- Zr-Au-Al compound Zr$_{2}$AuAl in #123: r²SCAN 4d-projected electron count per Zr site in the occupied bands 3.2, centre of gravity of the occupied Zr 4d states with respect to the Fermi energy -1.92 eV, 5d-projected electron count per Au site in the occupied bands 9.5, centre of gravity of the occupied Au 5d states with respect to the Fermi energy -5.13 eV, 3p-projected electron count per Al site in the occupied bands 2.3, centre of gravity of the occupied Al 3p states with respect to the Fermi energy -2.66 eV
- wurtzite GaN in P63mc, P on N's site next to interstitial Be: HSE (remark: shallow levels aren't counted) highest thermodynamically stable charge state 2 e
- barium rhodium oxide (Ba$_{3}$RhO$_{5}$) in #127: r²SCAN mean Rh spin moment together with the spin it induces in its surroundings 3 μB
- Bi3(TeO6)(BO3) in P63, Te on Bi's site: r²SCAN with HSE06 band edges (3-/+) CTL above the VBM 2.80 eV, (3-/+) CTL below the CBM 1.23 eV
- Ta3NbO10 in P1, +3% uniaxial strain along [100], other dimensions held: DD-RSH-CAM computed direct band gap 5.257 eV
- barium zinc nitride (Ba$_{2}$ZnN$_{2}$) in #139: r²SCAN ρ 5.43 g/cm^3, decomposition energy (negative if stable) -51 meV/atom, cohesive energy 3.63 eV/atom
- C$_{4}$H$_{6}$Mn$_{2}$O$_{6}$ (10-2) in #14, H-terminated, with O beneath: r²SCAN+U+rVV10 surface energy 0.32 J m⁻²
- CrPd5Au2 in I4/mmm: r²SCAN 400–700 nm absorption cross section per volume of a sphere in water in the small-particle limit 20 μm²/μm³, 700–1350 nm absorption cross section per volume of a sphere in water in the small-particle limit 4.1 μm²/μm³
- AuPS2 in Pm: r²SCAN+rVV10 and r²SCAN averaged LO-phonon energy E$_{LO}$ 42 meV
- zirconium titanium nitride (ZrTi$_{3}$N$_{4}$) in #65: r²SCAN with the coupling to phonons Sommerfeld coefficient γ (r2SCAN, SOC-corrected where applicable) 14.13 mJ/(mol K²)
- Sr-La compound SrLa in #164: GGA-PBEsol (remark: doubtful) Fermi-surface average of v$_{F}$ 1.962 10⁵ m/s
- barium cobalt sulfide (BaCoS$_{2}$) in #2: r²SCAN 11 component of the elastic stiffness tensor in Voigt notation 78.2 GPa, 12 component of the elastic stiffness tensor in Voigt notation 29.7 GPa, 13 component of the elastic stiffness tensor in Voigt notation 61.9 GPa, 22 component of the elastic stiffness tensor in Voigt notation 107 GPa, 23 component of the elastic stiffness tensor in Voigt notation 15.1 GPa, 33 component of the elastic stiffness tensor in Voigt notation 85.4 GPa
- Mg-Cu-Au compound Mg$_{8}$Cu$_{2}$Au in #12: r²SCAN unscreened Drude plasma energy 6.49 eV, minimum Drude plasma frequency over polarization directions 5.81 eV, ħω of the lowest plasmon 10.75 eV, −ε$_{1}$/ε$_{2}$ at 633 nm 1.6, percentage of solar radiation absorbed by an opaque slab 19 %, luminous transmittance T$_{lum}$ for a 10 nm thin film 23 %
- GaAlVF6 in P312, at 300 K: r²SCAN+U frequency at 50% cumulative lattice thermal conductivity 94 cm⁻¹, frequency at 90% cumulative lattice thermal conductivity 263 cm⁻¹
- R-3c Ti2O3(01-12) on R-3 ZnSnF6(01-12): r²SCAN+rVV10 (remark: this method failed a lab check: work of separation) interface separation energy 2.28 J m⁻²
- D03 Cu$_{3}$Al, vanadium-on-Cu substitution (next to 4 Al and 4 Cu), 1 out of 24: r²SCAN substitution energy E$_{sub}$ 0.75 eV